First-principles data

| compound | symmetry | method | result |
|---|---|---|---|
| ferroelectric Pb$_5$Al$_3$F$_{19}$ | - | r2SCAN | cell volume (108 atoms) 1483 Å³ |
| Zr$_2$Mn$_3$Ge | C2/m | r2SCAN | cell volume 198.0 Å³; number of formula units Z 2 |
| AlIn$_2$GaTeSeS$_2$ | Pm | AM05 | cell volume (8 atoms) 200.2 Å³; volume per atom 25.02 Å³ |
| BaCa4Te3Se2 | Cm | HSE06 | cell volume 640.1 Å³; number of atoms in the cell 20 |
| Mg$_4$LaAg | P4/mmm | WC | cell volume 138.4 Å³; number of formula units Z 1; volume per atom 23.06 Å³ |
| NbW$_7$ | P4/mmm | PBEsol | cell volume (8 atoms) 126.9 Å³ |
| AgInSn2 | P-6m2 | WC | cell volume (8 atoms) 202.5 Å³; volume per atom 25.31 Å³ |
| Ba$_3$SiO | C2/m | r2SCAN+rVV10 | cell volume 720.2 Å³; number of atoms in the cell 20 |
| TiV$_2$ | P6/mmm | r2SCAN | cell volume 44.22 Å³; number of formula units Z 1 |
| RaPaO$_2$N | P4/mmm | r2SCAN | cell volume (5 atoms) 88.60 Å³ |
| MgSn | R$\bar{3}$m | r2SCAN+SOC | cell volume (hexagonal axes, 6 atoms) 143.7 Å³ |
| LaSH | P$\bar{6}$m2 | LDA | cell volume (Z = 1) 51.80 Å³ |